Computed values

* Pt₃S₄Se₂ (C2/m): rVV10 ω_max(Γ) of the simulation cell 315.7 cm⁻¹
* 1T-titanium disulfide: r2SCAN+D3(BJ) ω_max(Γ) of the simulation cell 383.1 cm⁻¹